Computed values

PBEsol+DMFT run on O6PbPdPt2 in Cmmm, orthorhombic finished: electronic heat capacity coefficient γ = 7.67 mJ/(mol K²)
r2SCAN+rVV10 run on UH12C8O6 in P-1, triclinic finished: isochoric heat capacity (50 K) = 54 J/(mol K), isochoric heat capacity (100 K) = 124 J/(mol K), isochoric heat capacity (200 K) = 200 J/(mol K), isochoric heat capacity (298 K) = 262 J/(mol K), isochoric heat capacity (600 K) = 418 J/(mol K), isochoric heat capacity (1000 K) = 526 J/(mol K)